Computed values

## MnNd₇Br₁₂ [R3̄, rhombohedral]
r2SCAN+rVV10 results
Nd–Mn nearest-neighbor distance: 2.77 Å
Nd–Br nearest-neighbor distance: 2.92 Å

## BiCa₂Ba₂SbN [I4mm, tetragonal]
r2SCAN+rVV10 results
Ca–N nearest-neighbor distance: 2.49 Å
Ba–N nearest-neighbor distance: 2.83 Å
Ca–Sb nearest-neighbor distance: 3.33 Å
Ca–Bi nearest-neighbor distance: 3.38 Å

## YMg14Ni [Amm2]
r²SCAN results
Mg–Ni nearest-neighbor distance: 2.73 Å
smallest magnesium–magnesium separation d_min: 2.88 Å
Y–Ni nearest-neighbor distance: 3.10 Å

## Ta₄SrO₁₁ [P6₃22, hexagonal]
r²SCAN results
Ta–O nearest-neighbor distance: 1.96 Å
Sr–O nearest-neighbor distance: 2.52 Å

## MoW₂V₃ [Cmmm, orthorhombic]
r²SCAN results
V–Mo nearest-neighbor distance: 2.61 Å
V–W nearest-neighbor distance: 2.62 Å

## Nb₆TeSe₂ [C2/m, monoclinic]
r2SCAN+rVV10 results
Nb–Se nearest-neighbor distance: 2.65 Å
smallest niobium–niobium separation d_min: 2.82 Å
Nb–Te nearest-neighbor distance: 2.83 Å

## Au₃Ca [P6₃/mmc, hexagonal]
r²SCAN results
smallest gold–gold separation d_min: 2.94 Å
Ca–Au nearest-neighbor distance: 3.03 Å

## MoFr₂Cl₆ [Fm3̄m, cubic]
r2SCAN+U+rVV10 results
Mo–Cl nearest-neighbor distance: 2.40 Å
Fr–Cl nearest-neighbor distance: 3.66 Å

## ScCuCsCl₅ [C2/c, monoclinic]
r2SCAN+rVV10 results
Cu–Cl nearest-neighbor distance: 2.31 Å
Sc–Cl nearest-neighbor distance: 2.47 Å
Cs–Cl nearest-neighbor distance: 3.30 Å

## rhombohedral LaOF
r²SCAN results
La–O nearest-neighbor distance: 2.41 Å
La–F nearest-neighbor distance: 2.58 Å

## eldfellite-type NaVS₂O₈
r2SCAN+U results
S–O nearest-neighbor distance: 1.44 Å
V–O nearest-neighbor distance: 2.00 Å
Na–O nearest-neighbor distance: 2.38 Å

## CuFeLa₂N [P4/mmm, tetragonal]
r²SCAN results
Fe–N nearest-neighbor distance: 1.83 Å
La–N nearest-neighbor distance: 2.63 Å
La–Cu nearest-neighbor distance: 3.20 Å

## Ga₂Co [P4/mmm, tetragonal]
r²SCAN results
Co–Ga nearest-neighbor distance: 2.43 Å

## FeCu₃Rb₂F₁₂ [P1, triclinic]
r2SCAN+U results
Cu–F nearest-neighbor distance: 1.88 Å
Fe–F nearest-neighbor distance: 1.91 Å
Rb–F nearest-neighbor distance: 2.86 Å

## Cs4TlNp3O12 [Im-3m]
r²SCAN results
Np–O nearest-neighbor distance: 1.84 Å
Tl–O nearest-neighbor distance: 2.65 Å
Cs–O nearest-neighbor distance: 3.17 Å

## PdNiMg₂ [P4/mmm, tetragonal]
r²SCAN results
Mg–Ni nearest-neighbor distance: 2.68 Å
Mg–Pd nearest-neighbor distance: 2.68 Å